Q: What does r2SCAN meta-GGA give for La$_{2}$MgPdO$_{6}$ [#148]?
A: The conduction-band effective mass parallel to the ab plane is 2.0 m_e and the electron effective mass along [001] is 1.5 m_e.

Q: What does r2SCAN meta-GGA give for Ru$_{2}$RhGa$_{3}$ [#123]?
A: The absorptive part of the interband relative permittivity at 0.5 eV is 44, the absorptive part of the interband relative permittivity at 0.75 eV is 22, the absorptive part of the interband relative permittivity at 1 eV is 13, the absorptive part of the interband relative permittivity at 1.25 eV is 10, the absorptive part of the interband relative permittivity at 1.5 eV is 9.0 and the absorptive part of the interband relative permittivity at 2 eV is 9.4.

Task: estimate the HSE06 with spin–orbit coupling result for conduction electrons in SrAs$_{2}$O$_{6}$ [#162].
Answer: Seebeck coefficient α for a doping density of 1e+18/cm³ at 900 K -538 uV/K, Seebeck coefficient α for a doping density of 1e+19/cm³ at 900 K -342 uV/K and Seebeck coefficient α for a doping density of 1e+20/cm³ at 900 K -160 uV/K

Task: estimate the r2SCAN meta-GGA result for SrMg$_{2}$PtSi [#107].
Answer: absolute value of the nuclear quadrupole coupling constant of magnesium 3.75 MHz, position of the highest-frequency peak in the magnesium NQR spectrum 1.02 MHz and η of the EFG at Si 0.00